DFT (r2SCAN) gives CsCoV2O7 (space group P2/c) a net moment of 0.00 μB/formula unit.
hybrid DFT (HSE06) predicts that the Fe-Ir-Pt compound FeIrPt6 (space group I4/mmm) (remark: other calculations of this phase find no net moment) has a net moment of 5.42 μB/formula unit.
r2SCAN+rVV10 gives Cs3TlI4 (cesium thallium iodide) (space group R-3m) a net moment of 0.00 μB/formula unit.
DFT (r2SCAN) predicts that KLiSr2F6 (potassium lithium strontium fluoride) (space group Cmc2_1) has a net moment of 0.00 μB/formula unit.
DFT (r2SCAN) predicts that the Fe-Rh-In compound FeRh2In (space group P4/mmm) (remark: other calculations of this phase find no net moment) has a net moment of 4.71 μB/formula unit.
DFT (r2SCAN) predicts that SrFe2Se4 (space group I4/m) has a net moment of 0.00 μB/formula unit.
MS-B86bl predicts that MgInMnCl6 (space group P312) (remark: another spin order may be lower) has a net moment of 4.10 μB/formula unit.
r2SCAN+rVV10 gives AgBiO2 (silver bismuth oxide) (space group R-3m) a net moment of 0.00 μB/formula unit.
MS0 predicts that CsRbMnI6 (space group F-43m) (remark: another spin order may be lower) has a net moment of 3.00 μB/formula unit.
DFT (LDA) predicts that NdSF (space group P4/nmm) (remark: other calculations of this phase find no net moment) has a net moment of 3.0 μB/formula unit.
DFT (r2SCAN) gives CaNi2O4 (space group Cmcm) (remark: the magnetic order is undecided) a net moment of 2.00 μB/formula unit.
DFT (r2SCAN) gives Li2CaCrO4 (lithium calcium chromium oxide) (space group I-42m) a net moment of 0.00 μB/formula unit.
r2SCAN+U predicts that Mg2CrO4 (space group Fd-3m) has a net moment of 0.00 μB/formula unit.
r2SCANh predicts that Rb2HgGeO4 (space group I-4) has a net moment of 0.00 μB/formula unit.
r2SCANh gives AuGa19Sn5O40 (gold gallium tin oxide) (space group Cm) (remark: the magnetic order is undecided) a net moment of 2.00 μB/formula unit.
DFT (r2SCAN) gives the Y-Sc-Mg compound YScMg2 (space group Fm-3m) a net moment of 0.00 μB/formula unit.
DFT (r2SCAN) gives LiCuVF6 (lithium copper vanadium fluoride) (space group P321) (remark: another spin order may be lower) a net moment of 1.00 μB/formula unit.
DFT (LDA) gives helvine (Be3Mn4Si3O12S) (remark: in its own antiferromagnetic order) a net moment of 0.00 μB/formula unit.
r2SCAN+rVV10 predicts that Ho2CuSb4 (holmium copper antimonide) (space group C2/m) (remark: 4f moments left out) has a net moment of 0.00 μB/formula unit.
DFT (LDA) predicts that cubic cobalt(II,III) oxide (remark: doubtful: the run may have ended in a false, metastable or unconverged electronic or spin state; other calculations of this phase find no net moment) has a net moment of 2.91 μB/formula unit.
DFT (r2SCAN) predicts that the Rh-Mn-Al compound Rh2MnAl (space group P4/mmm) has a net moment of 0.00 μB/formula unit.
hybrid DFT (HSE06) gives Ti3O3N2 (space group Cmc21) a net moment of 0.00 μB/formula unit.
DFT (r2SCAN) predicts that δ-gadolinium pyrosilicate (space group Pnma) has a net moment of 0.00 μB/formula unit.
r2SCAN+rVV10 predicts that Li3LaAs2 (lithium lanthanum arsenide) (space group P-3m1) has a net moment of 0.00 μB/formula unit.
hybrid DFT (HSE06) predicts that Ti2VMoSe8 (titanium vanadium molybdenum selenide) (space group Cm) (remark: another spin order may be lower) has a net moment of 1.04 μB/formula unit.
DFT (r2SCAN) gives nickelskutterudite (NiAs3) (space group Im-3) a net moment of 0.00 μB/formula unit.
r2SCAN+rVV10 gives Sr2GeCrO6 (space group P-3m1) (remark: another spin order may be lower) a net moment of 2.0 μB/formula unit.
r2SCAN+D4 predicts that Li2Te (lithium telluride) (space group P6_3/mmc) has a net moment of 0.00 μB/formula unit.
r2SCAN+U+rVV10 predicts that Ag2MgO4 (space group I41/amd) has a net moment of 0.00 μB/formula unit.
DFT (r2SCAN) gives Rb2KIrO6 (space group I4/m) a net moment of 0.00 μB/formula unit.
r2SCAN+rVV10 predicts that V3Te4 (vanadium telluride) (space group C2/m) (remark: the magnetic order is undecided) has a net moment of 0.00 μB/formula unit.
r2SCAN+rVV10 predicts that RbKPb2S3 (rubidium potassium lead sulfide) (space group Cc) has a net moment of 0.00 μB/formula unit.